{"formula": "CuGa2 with 2/7 substitution of Cu atoms by Ag and 7/14 substitution of Ga atoms by Al", "xc": "r2SCAN meta-GGA", "remark": "it fails the test of stability", "volume change relative to the constituent elements [%]": -0.506, "ΔfH [eV/atom]": -0.0554, "energy above the convex hull of competing phases [eV/atom]": 0.062}
{"formula": "barium iridium nickel arsenide BaIrNiAs2", "sg": "I-4m2", "xc": "PBEsol+DMFT", "Sommerfeld coefficient γ [mJ/(mol K²)]": 9.705}
{"formula": "Ca5Ge2P6", "sg": "Pbam", "xc": "r2SCAN meta-GGA", "phonon entropy at 50 K [J/(mol K)]": 23, "phonon entropy at 100 K [J/(mol K)]": 103, "phonon entropy at 200 K [J/(mol K)]": 259, "phonon entropy at 298 K [J/(mol K)]": 372, "phonon entropy at 600 K [J/(mol K)]": 588, "phonon entropy at 1000 K [J/(mol K)]": 751}
{"formula": "intermetallic VPd12Bi3", "sg": "P4/mmm", "xc": "r2SCAN meta-GGA", "formation energy relative to the convex hull [meV per atom]": 21, "atomization energy per atom [eV/atom]": 4.02, "DOS(EF) [per eV per atom]": 0.52, "band-structure Sommerfeld coefficient γ_band [mJ/(mol K²)]": 19.7, "theoretical density [g/cm³]": 12.22, "E_form (SOC) [eV/atom]": -0.187}
{"formula": "intermetallic BaMg4Al", "sg": "Pmma", "xc": "r2SCAN meta-GGA", "formation energy relative to the convex hull [meV per atom]": 53, "atomization energy per atom [eV/atom]": 2.15, "DOS(EF) [per eV per atom]": 0.37, "band-structure Sommerfeld coefficient γ_band [mJ/(mol K²)]": 5.16, "theoretical density [g/cm³]": 2.58}
{"formula": "platinum germanide Pt2Ge3", "sg": "P2_1/m", "xc": "r2SCAN meta-GGA", "formation energy relative to the convex hull [meV per atom]": 50, "atomization energy per atom [eV/atom]": 4.96, "DOS(EF) [per eV per atom]": 0.33, "band-structure Sommerfeld coefficient γ_band [mJ/(mol K²)]": 3.90, "theoretical density [g/cm³]": 11.09, "E_form (SOC) [eV/atom]": -0.339}
{"formula": "CrAs2", "sg": "P63/mmc", "xc": "PBEsol+DMFT", "Sommerfeld coefficient γ [mJ/(mol K²)]": 1.650}
{"formula": "intermetallic Sc2MgRh4Zn", "sg": "R-3m", "xc": "r2SCAN meta-GGA", "formation energy relative to the convex hull [meV per atom]": 3, "atomization energy per atom [eV/atom]": 4.96, "DOS(EF) [per eV per atom]": 0.41, "band-structure Sommerfeld coefficient γ_band [mJ/(mol K²)]": 7.68, "theoretical density [g/cm³]": 8.09}
{"formula": "amorphous W2NiP", "xc": "r2SCAN meta-GGA", "remark": "a learned potential made the glass", "Fermi-level density of states [per eV per atom]": 0.57, "bare band specific-heat coefficient γb [×10⁻⁴ k_B/K per atom]": 1.6}
{"formula": "Ti9ZnGa2", "sg": "P4/mmm", "xc": "r2SCAN meta-GGA", "formation energy relative to the convex hull [meV per atom]": 10, "atomization energy per atom [eV/atom]": 4.37, "DOS(EF) [per eV per atom]": 0.88, "band-structure Sommerfeld coefficient γ_band [mJ/(mol K²)]": 24.8, "theoretical density [g/cm³]": 5.44}
{"formula": "PdPtS2", "sg": "Pmmm", "xc": "DFT (PBEsol)", "minimum optical phonon frequency ω_min at the Γ point (imaginary modes negative) [1/cm]": 110.7, "mean linear thermal expansivity at room temperature [×10⁻⁶ K⁻¹]": 3.748, "mean Gruneisen parameter ⟨γ⟩ (300 K)": 0.686, "CP(T = 300 K) [J/(mol K)]": 87.00, "absolute entropy at 298.15 K [J/(mol K)]": 112.20}
{"formula": "intermetallic ZrIr2Fe", "sg": "P4/mmm", "xc": "PBEsol+DMFT", "Sommerfeld coefficient γ [mJ/(mol K²)]": 35.972}
{"formula": "Rb2SiS3", "sg": "C2/m", "xc": "r2SCAN+rVV10", "CV at 50 K [J/(mol K)]": 57.0, "CV at 100 K [J/(mol K)]": 91.8, "CV at 200 K [J/(mol K)]": 121.2, "CV at 298 K [J/(mol K)]": 133.8, "CV at 600 K [J/(mol K)]": 145.2, "CV at 1000 K [J/(mol K)]": 148.2}
{"formula": "Au4Al", "xc": "r2SCAN meta-GGA", "volume change relative to the constituent elements [%]": -1.32, "ΔfH [kJ/mol]": -102.5, "energy above the convex hull of competing phases [kJ/mol]": -6.0}
{"formula": "intermetallic YGa4Al", "sg": "Pmma", "xc": "r2SCAN meta-GGA", "formation energy relative to the convex hull [meV per atom]": 100, "atomization energy per atom [eV/atom]": 3.47, "DOS(EF) [per eV per atom]": 0.33, "band-structure Sommerfeld coefficient γ_band [mJ/(mol K²)]": 4.62, "theoretical density [g/cm³]": 5.90}
{"formula": "LaPO4 (lanthanum(III) phosphate)", "sg": "Cmcm", "experiment": "LaPO4 (P21/c): heat capacity 101.55 J/(mol K) (298 K)", "xc": "r2SCAN meta-GGA", "CV at 50 K [J/(mol K)]": 19.8, "CV at 100 K [J/(mol K)]": 48.6, "CV at 200 K [J/(mol K)]": 82.2, "CV at 298 K [J/(mol K)]": 102.0, "CV at 600 K [J/(mol K)]": 130.8, "CV at 1000 K [J/(mol K)]": 142.2}
{"formula": "intermetallic HfIr2", "sg": "I4_1/amd", "xc": "r2SCAN meta-GGA", "formation energy relative to the convex hull [meV per atom]": 0.0, "atomization energy per atom [eV/atom]": 7.79, "DOS(EF) [per eV per atom]": 0.54, "band-structure Sommerfeld coefficient γ_band [mJ/(mol K²)]": 3.81, "theoretical density [g/cm³]": 19.52, "E_form (SOC) [eV/atom]": -0.916}
{"formula": "intermetallic Zr3CuGa3", "sg": "C2/m", "xc": "r2SCAN meta-GGA", "formation energy relative to the convex hull [meV per atom]": 13, "atomization energy per atom [eV/atom]": 4.83, "DOS(EF) [per eV per atom]": 0.53, "band-structure Sommerfeld coefficient γ_band [mJ/(mol K²)]": 8.75, "theoretical density [g/cm³]": 7.19}
{"formula": "GdMoO4Cl", "sg": "C2/m", "xc": "r2SCAN meta-GGA", "phonon entropy at 50 K [J/(mol K)]": 18.9, "phonon entropy at 100 K [J/(mol K)]": 58.1, "phonon entropy at 200 K [J/(mol K)]": 127.4, "phonon entropy at 298 K [J/(mol K)]": 179.2, "phonon entropy at 600 K [J/(mol K)]": 284.9, "phonon entropy at 1000 K [J/(mol K)]": 369.6}
{"formula": "intermetallic Hf8RhPd3", "sg": "P4/mmm", "xc": "r2SCAN meta-GGA", "formation energy relative to the convex hull [meV per atom]": 1, "atomization energy per atom [eV/atom]": 6.26, "DOS(EF) [per eV per atom]": 0.66, "band-structure Sommerfeld coefficient γ_band [mJ/(mol K²)]": 18.6, "theoretical density [g/cm³]": 13.4, "E_form (SOC) [eV/atom]": -0.548}
{"formula": "V3WS4Se2Te2", "sg": "P3m1", "xc": "PBEsol+DMFT", "Sommerfeld coefficient γ [mJ/(mol K²)]": 55.60}
{"formula": "YInBi", "sg": "I4/mmm", "xc": "r2SCAN+rVV10", "formation energy relative to the convex hull [meV per atom]": 121, "atomization energy per atom [eV/atom]": 3.82, "DOS(EF) [per eV per atom]": 0.46, "band-structure Sommerfeld coefficient γ_band [mJ/(mol K²)]": 3.24, "theoretical density [g/cm³]": 8.13, "E_form (SOC) [eV/atom]": -0.637}
{"formula": "hafnium oxide Hf4O", "sg": "Fdd2", "xc": "r2SCAN meta-GGA", "formation energy relative to the convex hull [meV per atom]": 11, "atomization energy per atom [eV/atom]": 6.83, "DOS(EF) [per eV per atom]": 0.42, "band-structure Sommerfeld coefficient γ_band [mJ/(mol K²)]": 4.90, "theoretical density [g/cm³]": 13.28, "E_form (SOC) [eV/atom]": -1.173}
{"formula": "intermetallic ZrRh2Cu", "sg": "Fm-3m", "case": "lattice parameters set to NbRh2Cu values", "xc": "PBEsol+DMFT", "Sommerfeld coefficient γ [mJ/(mol K²)]": 9.268}
{"formula": "intermetallic ScNiPdAu", "sg": "I-4m2", "xc": "r2SCAN meta-GGA", "formation energy relative to the convex hull [meV per atom]": 110, "atomization energy per atom [eV/atom]": 4.65, "DOS(EF) [per eV per atom]": 0.37, "band-structure Sommerfeld coefficient γ_band [mJ/(mol K²)]": 3.48, "theoretical density [g/cm³]": 10.97, "E_form (SOC) [eV/atom]": -0.610}
{"formula": "intermetallic NiPt5", "sg": "C2/m", "xc": "r2SCAN meta-GGA", "formation energy relative to the convex hull [meV per atom]": 21, "atomization energy per atom [eV/atom]": 5.56, "DOS(EF) [per eV per atom]": 1.05, "band-structure Sommerfeld coefficient γ_band [mJ/(mol K²)]": 14.94, "theoretical density [g/cm³]": 19.41, "E_form (SOC) [eV/atom]": -0.041}
{"formula": "amorphous NiSiB (atomic ratio Ni:Si:B = 63:20:17)", "xc": "r2SCAN meta-GGA", "remark": "a learned potential made the glass", "vibrational entropy at room temperature [k_B per atom]": 2.95, "ZPVE [meV per atom]": 50.7}
{"formula": "intermetallic Y6Rh2In", "sg": "Immm", "xc": "r2SCAN meta-GGA", "formation energy relative to the convex hull [meV per atom]": 6, "atomization energy per atom [eV/atom]": 4.85, "DOS(EF) [per eV per atom]": 0.72, "band-structure Sommerfeld coefficient γ_band [mJ/(mol K²)]": 15.39, "theoretical density [g/cm³]": 5.99}
{"formula": "intermetallic Mg6RhSn2", "sg": "P-62m", "xc": "r2SCAN meta-GGA", "formation energy relative to the convex hull [meV per atom]": 41, "atomization energy per atom [eV/atom]": 2.75, "DOS(EF) [per eV per atom]": 0.37, "band-structure Sommerfeld coefficient γ_band [mJ/(mol K²)]": 7.83, "theoretical density [g/cm³]": 4.29, "E_form (SOC) [eV/atom]": -0.277}
{"formula": "amorphous GeSiS (atomic ratio Ge:Si:S = 32:33:35)", "xc": "r2SCAN+rVV10", "remark": "a learned potential made the glass", "vibrational entropy at room temperature [k_B per atom]": 3.31, "ZPVE [meV per atom]": 47.0}
{"formula": "intermetallic Sc5MgIr6", "sg": "Immm", "xc": "r2SCAN meta-GGA", "formation energy relative to the convex hull [meV per atom]": 0.0, "atomization energy per atom [eV/atom]": 6.41, "DOS(EF) [per eV per atom]": 0.26, "band-structure Sommerfeld coefficient γ_band [mJ/(mol K²)]": 7.2, "theoretical density [g/cm³]": 11.95, "E_form (SOC) [eV/atom]": -1.001}
{"formula": "magnesium palladium gold antimonide Mg2Pd4AuSb", "sg": "R-3m", "xc": "r2SCAN meta-GGA", "formation energy relative to the convex hull [meV per atom]": 40, "atomization energy per atom [eV/atom]": 3.79, "DOS(EF) [per eV per atom]": 0.35, "band-structure Sommerfeld coefficient γ_band [mJ/(mol K²)]": 6.64, "theoretical density [g/cm³]": 10.01, "E_form (SOC) [eV/atom]": -0.565}